Simulation summary

GeSi₂C₂Sn (I4̄m2, No. 119) | PET-OMat-S (machine-learned potential) | G_VRH: 71.79 GPa | Young's modulus E in the Hill approximation: 177.6 GPa | elastic stiffness c11: 193.5 GPa | elastic stiffness c12: 54.75 GPa | elastic stiffness c13: 80.65 GPa | elastic stiffness c33: 197.2 GPa
Cu₄YLi (F4̄3m, No. 216) | MACE-MPA-0 (machine-learned potential) | G_VRH: 30.92 GPa | Young's modulus E in the Hill approximation: 81.31 GPa | elastic stiffness c11: 107.0 GPa | elastic stiffness c12: 56.12 GPa | elastic stiffness c44: 35.23 GPa | VRH Poisson's ratio: 0.315
Ti2Mo2N3 (C2/m) | MACE-MPA-0 (machine-learned potential) | G_VRH: 97.58 GPa | Young's modulus E in the Hill approximation: 258.4 GPa | VRH Poisson's ratio: 0.324 | longitudinal wave velocity of the polycrystalline aggregate: 7.170 km s⁻¹ | transverse elastic wave velocity in the polycrystal: 3.657 km s⁻¹ | θ_D from the mean sound velocity: 553.3 K
W₄Zr₅ (I4/mmm, No. 139) | PET-OMAD-S (machine-learned potential) | G_VRH: 38.30 GPa | Young's modulus E in the Hill approximation: 104.5 GPa | elastic stiffness c11: 188.7 GPa | elastic stiffness c12: 95.77 GPa | elastic stiffness c13: 96.92 GPa | elastic stiffness c33: 197.6 GPa
SnY₂N (R3̄m, No. 166) | MACE-MPA-0 (machine-learned potential) | G_VRH: 45.10 GPa | Young's modulus E in the Hill approximation: 112.7 GPa | elastic stiffness c11: 132.0 GPa | elastic stiffness c12: 44.01 GPa | elastic stiffness c13: 40.23 GPa | elastic stiffness c33: 163.1 GPa
Ta2Mo3W3 (Pmmm), 1 + 1 superlattice | PET-OMAD-S (machine-learned potential) | G_VRH: 93.81 GPa | Young's modulus E in the Hill approximation: 250.8 GPa | VRH Poisson's ratio: 0.337 | longitudinal wave velocity of the polycrystalline aggregate: 4.936 km s⁻¹ | transverse elastic wave velocity in the polycrystal: 2.450 km s⁻¹ | θ_D from the mean sound velocity: 325.2 K
CdZn6Se7 (R3m) | Stillinger-Weber (force field) | G_VRH: 28.43 GPa | Young's modulus E in the Hill approximation: 74.08 GPa | elastic stiffness c11: 108.3 GPa | elastic stiffness c12: 45.29 GPa | elastic stiffness c13: 39.36 GPa | elastic stiffness c33: 99.21 GPa
RbKPdH2 (I4mm) | PET-OMAD-S (machine-learned potential) | G_VRH: 7.48 GPa | Young's modulus E in the Hill approximation: 19.41 GPa | elastic stiffness c11: 27.20 GPa | elastic stiffness c12: 15.56 GPa | elastic stiffness c13: 8.59 GPa | elastic stiffness c33: 25.59 GPa
GaCdAg₆ (P4/mmm, No. 123), keeping the Ag₆ZnGa lattice | PET-MAD-S 1.6 (machine-learned potential) | G_VRH: 25.34 GPa | Young's modulus E in the Hill approximation: 69.83 GPa | elastic stiffness c11: 110.0 GPa | elastic stiffness c12: 86.67 GPa | elastic stiffness c13: 87.76 GPa | elastic stiffness c33: 112.4 GPa
Ni₁₂V₂NbTa (Fmm2, No. 42) | MACE-MPA-0 (machine-learned potential) | G_VRH: 85.23 GPa | Young's modulus E in the Hill approximation: 225.0 GPa | maximum zone-centre vibrational frequency of the computational cell: 266.1 cm^-1 | E_mix (ref. TaVNi₆ and NbVNi₆, both Pmm2): -0.413 meV/atom | VRH Poisson's ratio: 0.320 | longitudinal wave velocity of the polycrystalline aggregate: 5.838 km s⁻¹
In₃Sc₂YTe₆ (C2/m, No. 12) | SevenNet-0 (machine-learned potential) | G_VRH: 13.09 GPa | Young's modulus E in the Hill approximation: 34.14 GPa | VRH Poisson's ratio: 0.304 | longitudinal wave velocity of the polycrystalline aggregate: 2.917 km s⁻¹ | transverse elastic wave velocity in the polycrystal: 1.548 km s⁻¹ | θ_D from the mean sound velocity: 161.2 K
MoSi₃C₄ (Pmm2, No. 25) | PET-MAD-S 1.6 (machine-learned potential) | G_VRH: 118.5 GPa | Young's modulus E in the Hill approximation: 299.2 GPa | VRH Poisson's ratio: 0.263